First-principles data

| Crystal | Symmetry | Functional | Remark | Result |
|---|---|---|---|---|
| GaAl₂As₃ | Cc, #9 | r²SCAN+rVV10 | - | total spin moment per formula unit 0.00 μB |
| NaNi₂F₆ | Imm2, #44 | r²SCAN+U | - | magnetic moment 3.00 μB per formula unit |
| TiSi₂ | Fm-3m, #225 | vdW-DF-cx | - | total spin moment per formula unit 0.00 μB |
| VTcI₆ | Fdd2, #43 | r²SCAN+rVV10 | - | total magnetic moment 0.00 μB per formula unit |
| ScV₂N₂I | P-6m2, #187 | DFT-LDA | - | magnetic moment per formula unit 0.00 μB |
| Mg₆Si₄C₄O₇ | P-3m1, #164 | DFT (PBEsol) | - | total spin moment per formula unit 0.00 μB |
| kyanite (Al₂SiO₅) | P-1, #2 | r²SCAN+rVV10 | - | total magnetic moment per formula unit 0.00 Bohr magnetons |
| Co₂ZnNb₂O₈ | C2/c, #15 | PBE+U | - | magnetic moment per formula unit 0.00 μB |
| Hf4CN3 | Pm-3m | r2SCAN meta-GGA | - | total spin moment 0.00 μB per formula unit |
| Mn4PdPtNi4 | P4/m | PBEsol+SOC | another spin order may be lower | total magnetic moment 16.75 μB/formula unit |
| NiPd₆Se₄ | P2₁2₁2, #18 | r2SCAN meta-GGA | - | total magnetic moment per formula unit 0.00 μB |
| Rh4Co | R-3m | r2SCAN meta-GGA | - | magnetic moment per formula unit 2.64 μB |
| TiCoGe | F-43m, #216 | r2SCAN meta-GGA | the magnetic order is undecided | total spin moment per formula unit 1.0 μB |
| Ti₃SnO₈ | Cmmm, #65 | HSE06 hybrid DFT | - | magnetic moment 0.00 μB per formula unit |
| KNbO₃ | R-3, #148 | r²SCANh | - | magnetic moment 0.00 μB per formula unit |
| KLiFe₂P₂ | P4mm, #99 | r2SCAN meta-GGA | - | net magnetic moment 0.00 μB per formula unit |
| Mo4SiB4 | P-4m2 | r2SCAN meta-GGA | - | total magnetic moment per formula unit 0.00 Bohr magnetons |
| ScRe₃Fe₈Be₄ | Pm-3m, #221 | r2SCAN meta-GGA | - | magnetic moment per formula unit 0.00 μB |
| PmAgSb2 | P4/nmm | r²SCAN+rVV10 | 4f moments left out | magnetic moment 0.00 μB/formula unit |
| Fe3Al2B2 | Cmmm | r2SCAN meta-GGA | the magnetic order is undecided | net moment per formula unit 0.00 μB |
| BaSr2Fe2SnO9 | P-3m1 | DFT-LDA | another spin order may be lower | net magnetic moment 7.17 μB/formula unit |
| Be₆GeO₈ | P-42m, #111 | r2SCAN meta-GGA | - | magnetic moment 0.00 μB per formula unit |
| Sc2Co5SnB2 | P4/mbm | r2SCAN meta-GGA | - | total magnetic moment 0.59 μB/formula unit |
| VCo₂Sn | Fm-3m, #225 | DFT-LDA | - | total spin moment per formula unit 2.5 μB |